| Compound | Space group | Case | Functional | Remark | Result |
|---|---|---|---|---|---|
| Sc4Pt2AuZn | R-3m | - | DFT-r2SCAN | - | energy above hull 12 meV/atom; cohesive energy 5.03 eV/atom; states at Fermi level 0.57 per eV per atom; unenhanced Sommerfeld coefficient 10.80 mJ/(mol K²); density 9.44 g/cm³; formation energy with spin-orbit coupling -0.984 eV/atom |
| FeSb-based alloy with site fractions of 5/10 Zn on the Fe sublattice and 3/10 In on the Sb sublattice | - | - | DFT-r2SCAN | - | volume change on forming from the elements -4.85 %; heat of formation 0.0890 eV/atom; energy above competing phases 0.20 eV/atom |
| B6Mg4O12S | I-43m, No. 217 | - | DFT-r2SCAN | - | vibrational entropy (50 K) 7 J/(mol K); vibrational entropy (100 K) 41 J/(mol K); vibrational entropy (200 K) 145 J/(mol K); vibrational entropy (298 K) 251 J/(mol K); vibrational entropy (600 K) 531 J/(mol K); vibrational entropy (1000 K) 789 J/(mol K) |
| CoS6Ta3 | P6322, No. 182 | - | DFT-r2SCAN | - | energy above hull 0.0 meV/atom; cohesive energy 5.80 eV/atom; states at Fermi level 0.32 per eV per atom; unenhanced Sommerfeld coefficient 7.4 mJ/(mol K²); density 7.60 g/cm³; formation energy with spin-orbit coupling -1.159 eV/atom |
| AgSb3Zr5 | P63/mcm, No. 193 | - | DFT-r2SCAN | - | energy above hull 0.0 meV/atom; cohesive energy 5.04 eV/atom; states at Fermi level 0.49 per eV per atom; unenhanced Sommerfeld coefficient 10.44 mJ/(mol K²); density 7.99 g/cm³; formation energy with spin-orbit coupling -0.716 eV/atom |
| Sn3Zr5 | P63/mcm, No. 193 | - | r²SCAN+rVV10, quasi-harmonic to first order, at constant pressure, with the electrons' part, if any | - | heat capacity at constant pressure at 300 K by r2SCAN 195.2 J/(mol K) |
| Ni7Si4Y3 | C2/m, No. 12 | - | DFT-r2SCAN | - | energy above hull 64 meV/atom; cohesive energy 5.22 eV/atom; states at Fermi level 0.52 per eV per atom; unenhanced Sommerfeld coefficient 17.1 mJ/(mol K²); density 6.44 g/cm³ |
| Al3Fe2(001) slab | I4/mmm, No. 139 | 7.1 Å slab | PBEsol+DMFT | - | electronic heat capacity coefficient γ 10.970 mJ/(mol K²) |
| GeMg32Si15 | Im-3m, No. 229 | element: Ge | r²SCAN, harmonic, at constant volume | - | harmonic heat capacity at 298 K by r2SCAN 1075 J/(mol K) |
| InMg4 | I4/m, No. 87 | - | DFT-r2SCAN | - | energy above hull 18 meV/atom; cohesive energy 1.92 eV/atom; states at Fermi level 0.38 per eV per atom; unenhanced Sommerfeld coefficient 4.45 mJ/(mol K²); density 3.14 g/cm³ |
| Sr2Cu3P4 | Ibam | - | DFT-r2SCAN | - | energy above hull 0.0 meV/atom; cohesive energy 3.94 eV/atom; states at Fermi level 0.24 per eV per atom; unenhanced Sommerfeld coefficient 5.13 mJ/(mol K²); density 4.94 g/cm³ |
| YRhSb | Pnma | - | DFT-r2SCAN | - | energy above hull 0.0 meV/atom; cohesive energy 5.15 eV/atom; states at Fermi level 0.45 per eV per atom; unenhanced Sommerfeld coefficient 3.21 mJ/(mol K²); density 8.19 g/cm³; formation energy with spin-orbit coupling -1.113 eV/atom |
| B8NbV | C2/m, No. 12 | under 12 GPa pressure | PBEsol+DMFT | - | electronic heat capacity coefficient γ 8.04 mJ/(mol K²) |
| non-crystalline SiBLiOx (Si:B:Li = 62:26:12) | - | - | r²SCAN+rVV10 | a learned potential made the glass | vibrational entropy at 300 K 1.68 k_B per atom; zero-point energy 109 meV/atom |
| V2TiS4Se2 | P3m1 | on the lattice of V2CrS4Se2 | PBEsol+DMFT | - | electronic heat capacity coefficient γ 27.477 mJ/(mol K²) |
| B2BeC2 | Pmmn, No. 59 | - | DFT-r2SCAN | - | vibrational entropy (50 K) 0.5 J/(mol K); vibrational entropy (100 K) 2.5 J/(mol K); vibrational entropy (200 K) 14.5 J/(mol K); vibrational entropy (298 K) 32.0 J/(mol K); vibrational entropy (600 K) 85.0 J/(mol K); vibrational entropy (1000 K) 138.5 J/(mol K) |
| BiSb3Te3 | R-3m, No. 166 | - | r²SCAN+rVV10 | - | energy above hull 6 meV/atom; cohesive energy 2.77 eV/atom; states at Fermi level 0.03 per eV per atom; unenhanced Sommerfeld coefficient 0.42 mJ/(mol K²); density 6.90 g/cm³; formation energy with spin-orbit coupling -0.109 eV/atom |
| AgNi4Zr | F-43m, No. 216 | - | DFT-r2SCAN | - | energy above hull 0.0 meV/atom; cohesive energy 4.85 eV/atom; states at Fermi level 0.61 per eV per atom; unenhanced Sommerfeld coefficient 8.64 mJ/(mol K²); density 9.24 g/cm³ |
| Cu4Ge2Y | Cmmm, No. 65 | - | DFT-r2SCAN | - | energy above hull 57 meV/atom; cohesive energy 4.26 eV/atom; states at Fermi level 0.27 per eV per atom; unenhanced Sommerfeld coefficient 4.48 mJ/(mol K²); density 7.59 g/cm³ |
| Hf4FeZn | P4/mmm | - | PBEsol+DMFT | - | electronic heat capacity coefficient γ 9.588 mJ/(mol K²) |
| Cs3LiSe6U2 | C2/m, No. 12 | - | r²SCAN+rVV10 | - | energy above hull 11 meV/atom; cohesive energy 4.25 eV/atom; states at Fermi level 0.19 per eV per atom; unenhanced Sommerfeld coefficient 5.4 mJ/(mol K²); density 5.83 g/cm³; formation energy with spin-orbit coupling -1.582 eV/atom |
| HfW8Zr3 | R3m, No. 160 | - | DFT-r2SCAN | - | energy above hull 0.0 meV/atom; cohesive energy 7.41 eV/atom; states at Fermi level 0.40 per eV per atom; unenhanced Sommerfeld coefficient 11.2 mJ/(mol K²); density 14.44 g/cm³; formation energy with spin-orbit coupling -0.129 eV/atom |
| CrRu3Ta2 | R-3m, No. 166 | - | PBEsol+DMFT | - | electronic heat capacity coefficient γ 14.646 mJ/(mol K²) |
| Ca3MgS4 | P4/mmm, No. 123 | - | DFT-r2SCAN | - | vibrational entropy (50 K) 15.2 J/(mol K); vibrational entropy (100 K) 64.0 J/(mol K); vibrational entropy (200 K) 160.8 J/(mol K); vibrational entropy (298 K) 231.2 J/(mol K); vibrational entropy (600 K) 364.0 J/(mol K); vibrational entropy (1000 K) 464.8 J/(mol K) |
| AsLaRh | I41md, No. 109 | under biaxial strain of -2.25% in the (001) plane | PBEsol+DMFT | - | electronic heat capacity coefficient γ 3.852 mJ/(mol K²) |
| Sr2AlMoO6 | I4/mmm | - | r²SCAN+U | - | vibrational entropy (50 K) 11 J/(mol K); vibrational entropy (100 K) 48 J/(mol K); vibrational entropy (200 K) 131 J/(mol K); vibrational entropy (298 K) 202 J/(mol K); vibrational entropy (600 K) 353 J/(mol K); vibrational entropy (1000 K) 474 J/(mol K) |
| Fe4Hf3V | P4/mmm, No. 123 | - | PBEsol+DMFT | - | electronic heat capacity coefficient γ 26.712 mJ/(mol K²) |
| Fe3InRh4 | Im-3m, No. 229 | - | r²SCAN, harmonic, at constant volume | - | harmonic heat capacity at 298 K by r2SCAN 188.0 J/(mol K) |
| Al3CoSi2Y3 | P-62m, No. 189 | - | DFT-r2SCAN | - | energy above hull 0.0 meV/atom; cohesive energy 4.86 eV/atom; states at Fermi level 0.26 per eV per atom; unenhanced Sommerfeld coefficient 5.58 mJ/(mol K²); density 4.55 g/cm³ |
| F13Na5Zr2 | C2/m, No. 12 | - | DFT-r2SCAN | - | vibrational entropy (50 K) 40 J/(mol K); vibrational entropy (100 K) 142 J/(mol K); vibrational entropy (200 K) 348 J/(mol K); vibrational entropy (298 K) 510 J/(mol K); vibrational entropy (600 K) 830 J/(mol K); vibrational entropy (1000 K) 1078 J/(mol K) |
| PdCuGa | P3m1 | - | DFT-r2SCAN | - | energy above hull 92 meV/atom; cohesive energy 3.96 eV/atom; states at Fermi level 0.33 per eV per atom; unenhanced Sommerfeld coefficient 2.34 mJ/(mol K²); density 9.73 g/cm³ |
| Ge2Pt3Sn2 | C2/m, No. 12 | - | DFT-r2SCAN | - | energy above hull 91 meV/atom; cohesive energy 4.88 eV/atom; states at Fermi level 0.32 per eV per atom; unenhanced Sommerfeld coefficient 5.32 mJ/(mol K²); density 11.6 g/cm³; formation energy with spin-orbit coupling -0.374 eV/atom |